Calculated properties

Calculations on the sulfur self-interstitial in Ta2PdS6 in C2/m (at the chemical potential limit most favorable to the defect) with r2SCAN+rVV10 with HSE06 band edges (remark: further charges may be stable) yield a formation energy in the +2 charge state with the Fermi level at the valence band maximum of 1.20 eV and a formation energy in the 0 charge state with the Fermi level at the valence band maximum of 1.51 eV.